We ran MS1 on Pb₄Cd₂S₃Se₃ (space group C2/m) (remark: doubtful) and found that its electron effective mass is 0.19 m_e.
When AgFeV₂O₇ (space group P-1) is calculated with r2SCAN+U, the electron effective mass is 4.60 m_e.
We ran SOGGA11 on LiSrHfNbO₆ (space group F-43m) and found that its electron effective mass is 0.53 m_e.
When high-temperature hexagonal BaAl₂O₄ (+2.4% biaxial strain in the (0001) plane) is calculated with optPBE-vdW, the electron effective mass is 0.44 m_e.
We ran DFT-r2SCAN on BaYScO₄ (space group Pnma) and found that its electron effective mass is 1.40 m_e.
When Y₂ScAlO₆ (space group C2/m) is calculated with DFT-r2SCAN, the electron effective mass is 0.98 m_e.
We ran r2SCAN+rVV10 on ZnIn2Cl8 (space group C2/m) and found that its electron effective mass is 0.48 m_e.
We ran r2SCAN+U on Mg₂FeTaO₆ (space group P2₁/m) and found that its electron effective mass is 14.00 m_e.
We ran r2SCAN+rVV10 on CsEu₂I₅ (space group P2₁/c) and found that its electron effective mass is 1.20 m_e.
When BaBi₂S₄ (space group R-3m) is calculated with r2SCAN+rVV10+SOC, the electron effective mass is 0.32 m_e.
When K₄Na₂Li₂TeSe₃ (space group Fmm2) is calculated with AK13, the electron effective mass is 0.54 m_e.
When LiLuS₂ (space group I4₁/amd) is calculated with SCAN, the electron effective mass is 0.36 m_e.
When Gd2Ge2O7 (space group C2/m) is calculated with DFT-r2SCAN, the electron effective mass is 0.49 m_e.
We ran DFT-r2SCAN on RbLaPdO₃ (space group C2/m) and found that its electron effective mass is 0.49 m_e.
When NaHfVSe4 (space group Cm) is calculated with r2SCAN+rVV10, the electron effective mass is 1.10 m_e.
When ScGeNO₂ (space group Imma) (on the lattice of ScTiNO2) is calculated with DFT (LDA), the electron effective mass is 1.03 m_e.
When Sc₆SeO₁₂ (space group R-3) is calculated with DFT-r2SCAN, the electron effective mass is 1.90 m_e.
We ran DFT-r2SCAN on Ba₄MgRe₂O₁₂ (space group R3m) and found that its electron effective mass is 2.30 m_e.
When RbAlAsH (space group P6₃mc) (on the lattice of RbAlPH) is calculated with DFT-r2SCAN, the electron effective mass is 0.44 m_e.
We ran DFT-r2SCAN on CsBe2P3O10 (space group C2/c) and found that its electron effective mass is 0.54 m_e.
When C₇H₇N₂O₈Pr (space group P-1) is calculated with r2SCAN+rVV10, the electron effective mass is 6.20 m_e.
We ran DFT-r2SCAN on Ba₂NiH₆ (space group Cmce) and found that its electron effective mass is 0.66 m_e.
We ran DFT-r2SCAN on Ca₂CdO₃ (space group P-3m1) (on the lattice of Ca2MgO3) and found that its electron effective mass is 0.44 m_e.
When NiNpSn₂O₈ (space group Cmmm) is calculated with r2SCAN+U, the electron effective mass is 3.90 m_e.
We ran DFT (LDA) on COSe (space group R3m) and found that its electron effective mass is 1.12 m_e.
We ran r2SCAN+rVV10 on β-ThCl₄ and found that its electron effective mass is 17.00 m_e.
We ran r2SCAN+rVV10 on ZnAt₂ (space group P4₂/nmc) and found that its electron effective mass is 0.16 m_e.
When Cs4Au2BiSb (space group Amm2) is calculated with DFT-HSE06, the electron effective mass is 0.24 m_e.
We ran DFT-r2SCAN on HfO₂ (space group Pmn2₁) and found that its electron effective mass is 1.20 m_e.
We ran DFT-r2SCAN on KBePaS₄ (space group P2₁/m) and found that its electron effective mass is 9.40 m_e.
We ran PBEsol+U on Ag₂SiS₃ (space group Cmc2₁) and found that its electron effective mass is 0.20 m_e.
When LuGaO₃ (space group P6₃cm) is calculated with HSE06 with spin-orbit coupling where it matters, over all directions, the electron effective mass is 0.38 m_e.